Computed values

We ran r²SCAN on B6 C3 Sc1 Th2 (space group P6/mmm, hexagonal) and found that its mean atoms-in-molecules (AIM) charge on Th is 2.10 e, its mean atoms-in-molecules (AIM) charge on Sc is 1.63 e, its mean atoms-in-molecules (AIM) charge on B is 0.24 e and its mean atoms-in-molecules (AIM) charge on C is -2.42 e.